Bi2Ta3S6 (space group P63/mcm) was studied in DFT (r2SCAN), where its ε_2^inter(3 eV) equals 9.3 and its ε_2^inter(5 eV) equals 7.6.

Within DFT (r2SCAN), TmNiGa₂ (space group Cmcm, No. 63) is found to have an ε_2^inter(3 eV) of 12 and an ε_2^inter(5 eV) of 9.4.

Within DFT (r2SCAN), khatyrkite (CuAl₂) is found to have an ε_2^inter(3 eV) of 14 and an ε_2^inter(5 eV) of 4.6.

cubic Laves phase LaRu₂ was studied in DFT (r2SCAN), where its ε_2^inter(0.5 eV) equals 122, its ε_2^inter(0.75 eV) equals 87, its ε_2^inter(1 eV) equals 60, its ε_2^inter(1.25 eV) equals 60, its ε_2^inter(1.5 eV) equals 46 and its ε_2^inter(2 eV) equals 28.

CaRh4Zn8 (space group I4/mmm) was studied in DFT (r2SCAN), where its ε_2^inter(0.5 eV) equals 48, its ε_2^inter(0.75 eV) equals 32, its ε_2^inter(1 eV) equals 21, its ε_2^inter(1.25 eV) equals 15, its ε_2^inter(1.5 eV) equals 11 and its ε_2^inter(2 eV) equals 10.

Au₄Al₂Sn (space group R3̄m, No. 166) was studied in DFT (r2SCAN), where its ε_2^inter(3 eV) equals 7.0 and its ε_2^inter(5 eV) equals 3.4.

Y₂MgAl₂ (space group Cmmm, No. 65) was studied in DFT (r2SCAN), where its ε_2^inter(3 eV) equals 12 and its ε_2^inter(5 eV) equals 7.8.

Within DFT (r2SCAN), V3Ga2N (space group P4132) is found to have an ε_2^inter(3 eV) of 14 and an ε_2^inter(5 eV) of 12.